Computed values

We ran r²SCAN+U on CuSeO3 in P21/c and found that its nearest neighbours (Se–O) is 1.68 Å and its nearest neighbours (Cu–O) is 1.94 Å.
When K3Tm(PO4)2 in P21/m is calculated with r²SCAN shifted to the HSE06 gap, the refractive index at long wavelengths is 1.64, the electronic permittivity is 2.68, the refractive index at 589 nm is 1.65, the birefringence at long wavelengths is 0.013, the birefringence at 589 nm is 0.014 and the Abbe number is 75.
When Ba3Ti3O6(BO3)2 in P-62m is calculated with G0W0 from r²SCAN, with spin-orbit coupling where it matters, at 300 K, the density-of-states mass of the electrons by G0W0 is 2.16 mₑ.
When LiNiAsO$_4$ in Imma, orthorhombic is calculated with derived from harmonic phonons (r²SCAN+U, with PBEsol+U's Born charges), the harmonic heat capacity per volume at 298 K by r2SCAN+U is 3.10 MJ/(m³·K).
When MgCdHgTe3 in Cm is calculated with DFT (r2SCAN), the hole mass (harmonic mean over directions) is 0.251 m_e, the shear modulus (Hill average) is 13.81 GPa, the Young's modulus (Hill average) is 37.09 GPa, the Poisson's ratio (Hill average) is 0.343 and the longitudinal speed of sound in a polycrystal is 3.176 km/s.
We ran r²SCAN+rVV10 shifted to the HSE06 gap on NdH2I in No. 166 and found that its refractive index at 589 nm (across c) is 2.64 and its refractive index at 589 nm (along c) is 2.47.
When ordered Mg$_2$Sn$_{0.5}$Ge$_{0.5}$ in R-3m, rhombohedral (T = 600 K) is calculated with DFT (r2SCAN), the median free path (heat carriers) is 11 nm, the median speed (heat carriers) is 2.6 km/s and the median lifetime (heat carriers) is 4.2 ps.
We ran r²SCAN+U on AgCoF$_5$ in C2/m, monoclinic and found that its net magnetic moment is 0.00 μB/atom.
When rocksalt zirconium monocarbide in Fm-3m, cubic is calculated with OFR2, the lattice constant a is 4.700 Å. Experiment gives ZrC (Fm-3m) a = 4.7 Å.
When InSe$_2$ in C2/m, monoclinic is calculated with DD-RSH-CAM with spin-orbit coupling, the calculated excess of the least direct gap over the band gap by DD-RSH-CAM is 0.31 eV.
When In$_2$Ga$_3$As$_3$S$_3$ in Pmm2, orthorhombic is calculated with r²SCAN+rVV10, the bulk modulus is 46 GPa.
When Zr$_4$PtGa in I422, tetragonal is calculated with RPBE, the adsorption energy of H by RPBE is -0.88 eV.
We ran DFT (r2SCAN) on Hf$_2$IrAu$_3$ in P4mm, tetragonal and found that its elastic constant (C11) is 206 GPa, its elastic constant (C12) is 198 GPa, its elastic constant (C13) is 135 GPa, its elastic constant (C33) is 323 GPa, its elastic constant (C44) is 74.0 GPa and its elastic constant (C66) is 124 GPa.
We ran DFT (r2SCAN) on Li3Pd4Ge in I4/mmm and found that its formation energy is -0.55 eV/atom.
When Mg$_3$ZrRh$_4$ in R-3m, rhombohedral is calculated with DFT (r2SCAN), the interband ε2 (3 eV) is 12 and the interband ε2 (5 eV) is 8.1.
We ran DFT (r2SCAN) on Ba$_3$Bi$_2$O$_7$ in I4/mmm, tetragonal and found that its plasma frequency is 2.89 eV, its rms Fermi velocity is 6.16 ×10⁵ m/s, its resistivity times mean free path is 38.2 ×10⁻¹⁶ Ω m², its lowest plasma frequency is 0.07 eV, its highest plasma frequency is 3.54 eV and its resistivity times mean free path along best axis is 25.5 ×10⁻¹⁶ Ω m².
When Mg6PdAg2 in P-3m1 is calculated with DFT (r2SCAN), the field gradient Vzz (Pd) is 0.91 ×10²¹ V/m², the field gradient's asymmetry (Pd) is 0.00, the quadrupole coupling size (Pd) is 14.5 MHz, the highest NQR line (Pd) is 4.34 MHz, the field gradient Vzz (Ag) is -0.63 ×10²¹ V/m² and the field gradient's asymmetry (Ag) is 0.00.
We ran hybrid DFT (HSE06) on substitutional yttrium on the lanthanum site in melt-quenched amorphous La$_{40}$O$_{60}$ (at.%) (site average) (remark: this method missed its lab check; a learned potential made the glass) and found that its vertical level above valence band (charge +1 to 0) is 2.38 eV and its vertical level below conduction band (charge +1 to 0) is 2.40 eV.
When PdSnSi22O48 in C2/m is calculated with r²SCAN0, the net magnetic moment is 0.00 μB/atom.
We ran r²SCAN+rVV10 on I41/a ZrGeO4(001) on Fm-3m SrSe(100) and found that its work of separation is 0.54 J/m², its shortest distance across is 2.45 Å and its interface dipole is 0.75 eV.
When Ba$_2$Ca$_3$Pt$_2$ in C2/m, monoclinic is calculated with DFT (r2SCAN), the wavelength (dip in reflectance) is 440 nm and the reflectance (dip in reflectance) is 30 %.
We ran DFT (r2SCAN) on Ge on Si's site next to Ti on Si's site in β-Si3N4 in P63/m and found that its lowest energy found relative to the nearest pair (charge 0, 3.89 Å apart) is -0.06 eV.
When Mg$_5$Ga$_3$ in Cmmm, orthorhombic is calculated with DFT (r2SCAN), the electrons per atom (filled shells, Ga 4s) is 1.6, the band centre from the Fermi level (filled shells, Ga 4s) is -6.00 eV, the electrons per atom (filled shells, Ga 4p) is 3.1 and the band centre from the Fermi level (filled shells, Ga 4p) is -2.66 eV.
We ran r²SCAN+rVV10 on the CuPd (110)/GaPO$_4$ (01−12) interface (remark: this method failed a lab check: a work of adhesion's change between two substrates) and found that its work of separation is 0.89 J/m², its work of adhesion (at most twice the metal's surface energy) is 0.89 J/m² and its contact angle is 123 degrees.